Calculated properties

HSE06 predicts that Ag1 B2 Li1 Te4 (space group I-4) has a cell volume of 377.7 Å³ and a number of formula units Z of 2.